{"compound": "MoWAg2CuAl3", "space_group": "Pm, monoclinic", "system": "2 + 2 superlattice", "method": "PET-MAD-S 1.6 (machine-learned potential)", "GH [GPa]": 56.43, "Young's modulus E in the Hill approximation [GPa]": 151.3, "Poisson's ratio (Hill)": 0.341, "longitudinal wave velocity of the polycrystalline aggregate [km s⁻¹]": 5.162, "S-wave velocity of the polycrystalline material [km s⁻¹]": 2.535, "ΘD (elastic) [K]": 342.7}